{"compound": "La1 Rh1 Si2", "space_group": "Cmcm", "method": "r²SCAN", "unit-cell volume (16 atoms) [Å³]": 309.3}
{"compound": "Pd2Cu3In3", "space_group": "P-62m", "method": "PET-OMat-S (machine-learned potential)", "remark": "doubtful: it relaxed to a cell whose proportions differ from the given one's by over 8%", "unit cell volume [Å³]": 138.6, "number of atoms in the cell": 8, "volume per atom [Å³]": 17.32}